trigonal SiC in P3m1
functional: GGA-PBEsol
volume of the unit cell (Z = 3): 64.52 Å³
volume per atom: 10.75 Å³

monoclinic yttrium gold sulfide (YAuS2) in P2/m
functional: HSE
volume of the unit cell: 189.7 Å³
number of formula units Z: 2
volume per atom: 23.72 Å³

cubic cesium mercury bromide (CsHgBr3) in Pm-3m
functional: WC
volume of the unit cell (Z = 1): 170.3 Å³

orthorhombic Li2CuTaSe2S2 in Fmm2
functional: PET-MAD-S 1.6 (machine-learned potential)
volume of the unit cell: 704.5 Å³
number of formula units Z: 4

tetragonal magnesium beryllium selenide (MgBeSe2) in I-42d
functional: SevenNet-l3i5+D3(BJ) (machine-learned potential)
volume of the unit cell (16 atoms): 333.8 Å³

Hf4N in Pm-3m
functional: SCAN+rVV10
volume of the unit cell: 87.89 Å³
number of formula units Z: 1

orthorhombic potassium sodium titanium fluoride (KNaTiF6) in Pna21
functional: r²SCAN
volume of the unit cell: 540.0 Å³
number of formula units Z: 4

hexagonal tantalum sulfide (TaS) in P63/mmc
functional: GGA-PBEsol
volume of the unit cell (4 atoms): 59.76 Å³

rhombohedral FeCoNi2Rh3Zn3 in R3m
functional: r²SCAN
volume of the unit cell (hexagonal axes, 30 atoms): 378.0 Å³

tetragonal tantalum tungsten silicide (TaW2Si) in P4/nmm
functional: r²SCAN
volume of the unit cell: 124.5 Å³
number of formula units Z: 2

orthorhombic yttrium scandium germanide (YScGe2) in Pmc21
functional: r²SCAN+D3(BJ)-ATM
volume of the unit cell: 165.7 Å³
number of formula units Z: 2

rock-salt AgBr in Fm-3m
functional: GGA-PBE
volume of the unit cell: 199.6 Å³
number of atoms in the cell: 8

Mo7Ni in Im-3m
functional: HSE
volume of the unit cell: 238.1 Å³
number of atoms in the cell: 16

hexagonal BaNiZn intermetallic in P63/mmc
functional: N12
volume of the unit cell (6 atoms): 144.5 Å³
volume per atom: 24.08 Å³

Au4In3Sn3 in P3m1
functional: r²SCAN
volume of the unit cell (10 atoms): 236.1 Å³
volume per atom: 23.61 Å³

monoclinic Bi2Se2Te in Cm
functional: HSE06+D3(BJ)
volume of the unit cell: 288.4 Å³
number of formula units Z: 2
volume per atom: 28.84 Å³

monoclinic TiNb4 intermetallic in C2/m
functional: vdW-DF2
volume of the unit cell (10 atoms): 189.2 Å³

HfPd7 in I4/mmm
functional: r²SCAN
volume of the unit cell: 246.4 Å³
number of formula units Z: 2

Au2Ga2Sn in P63/mmc
functional: r²SCAN
volume of the unit cell: 203.9 Å³
number of atoms in the cell: 10

tetragonal Zr5Zn intermetallic in P4/mmm
functional: MACE-MPA-0 (machine-learned potential)
volume of the unit cell: 130.8 Å³
number of atoms in the cell: 6

IFCl2 in P-1
functional: rVV10
volume of the unit cell: 208.1 Å³
number of atoms in the cell: 8
volume per atom: 26.01 Å³

tetragonal Sc6Cu2ZnAg3 intermetallic in I4mm
functional: r²SCAN
volume of the unit cell: 448.7 Å³
number of formula units Z: 2
volume per atom: 18.70 Å³

orthorhombic In2Ga2Te3S in Fmm2
functional: MS1
volume of the unit cell: 936.0 Å³
number of formula units Z: 4
volume per atom: 29.25 Å³

Rb2Al2Se3S in P1
functional: PET-MAD-S 1.6 (machine-learned potential)
volume of the unit cell: 249.2 Å³
number of atoms in the cell: 8